r2SCAN predicts that the (101) surface of NaCu2Ga8 (I4/mmm) has a work function of 3.74 eV.